Computed values

In$_{5}$IrZr in P4/mmm, tetragonal, Y at the Zr position (YZr), substitution level 1/4 by DFT (r2SCAN) → substitution energy -1.16 eV
3R-MoSe$_{2}$ in R3m, rhombohedral by r2SCAN+rVV10 → mean on site force constant (Mo) 353 N/m, mean on site force constant (Se) 189 N/m
ZrSi$_{2}$(010) grown on Li$_{3}$Sb(100) by r2SCAN+rVV10 (remark: this method failed a lab check: work of separation) → work of separation 1.40 J/m²
NiRuZr$_{2}$ in P4/mmm, tetragonal by DFT (r2SCAN) → bulk modulus 162 GPa
Bi$_{2}$CrO$_{6}$Zn in P1, triclinic by r2SCAN+U → elastic constant (C11) 206 GPa, elastic constant (C12) 57.1 GPa, elastic constant (C13) 78.3 GPa, elastic constant (C22) 198 GPa, elastic constant (C23) 68.3 GPa, elastic constant (C33) 87.1 GPa
ScInTe3 in R3m by G0W0 with the Wannier-Mott model (from r2SCAN) (remark: with the binding by the Wannier-Mott model) → energy of the lowest direct exciton by G0W0 and the Bethe-Salpeter equation 1.61 eV
Y4PdAl in C2/c by DFT (r2SCAN) → energy above hull 109 meV/atom, cohesive energy 4.41 eV/atom, density 4.93 g/cm³
amorphous 52HfO$_{2}$·32SiO$_{2}$·16SrO by r2SCAN+rVV10 (remark: a learned potential made the glass; this method failed its lab check; its conductivities tend to be low) → Allen-Feldman thermal conductivity (600 K) 0.675 W/(m K)
AlBiO$_{3}$ in R-3, rhombohedral by r2SCAN+rVV10 → rms displacement along one axis at 298 K (Bi) 0.101 Å, rms displacement along one axis at 298 K (Al) 0.100 Å, rms displacement along one axis at 298 K (O) 0.109 Å
Cu$_{3}$O$_{8}$Ti$_{3}$ in C2/m, monoclinic by r2SCAN+U → formation energy -2.33 eV/atom
LiNaPbSe$_{4}$Zn in Pc, monoclinic by DFT (r2SCAN) → density 4.615 g/cm³, mean distance to the nearest neighbour 2.530 Å, lattice constant a 6.926 Å, lattice constant b 7.299 Å, lattice constant c 11.20 Å, β of the conventional cell 128.2 °
AgAuIr$_{2}$Sn$_{8}$ in I4/mmm, tetragonal, shear strain of +2.25% between the [001] and [100] directions by hybrid DFT (HSE06) → density of states within about 0.4 eV of the Fermi level 0.358 states/eV per atom, energy relative to the unstrained cell 0.946 meV/atom, shear stress 0.572 GPa
CsGeBiI6 in P312 by PET-OMAD-S (machine-learned potential) → volume 49.0 Å³/atom
SbTi$_{3}$ in I4/mcm, tetragonal by DFT (r2SCAN) → mean Bader basin volume (Ti) 14.6 Å³, mean Bader basin volume (Sb) 29.0 Å³
Mg$_{3}$N$_{6}$NbZr$_{2}$ in C2/m, monoclinic by DFT (r2SCAN) → elastic constant (C44) 126 GPa, elastic constant (C55) 166 GPa, elastic constant (C66) 161 GPa, elastic constant (C15) -2.8 GPa, elastic constant (C25) 14.7 GPa, elastic constant (C35) 38.3 GPa
ferroelectric orthorhombic HfO$_{2}$, Mg-Sc pair (MgHf–ScHf) by hybrid DFT (HSE06) (remark: the host may rearrange around Mg_Hf–Sc_Hf(+1); the host may rearrange around Mg_Hf(+1); the host may rearrange around Sc_Hf(+1)) → binding energy (positive if they attract) (Fermi level at the host's own trapped hole's level) 0.50 eV